Task: estimate the r2SCAN meta-GGA result for Ni6Pt5Ga in Immm.
Answer: hull distance 36 meV atom⁻¹, cohesive energy 5.12 eV atom⁻¹, density of states at the Fermi level 1.07 per eV per atom, γ_bare 30.4 mJ/(mol K²), ρ 14.94 g/cc and heat of formation with spin-orbit effects included -0.187 eV atom⁻¹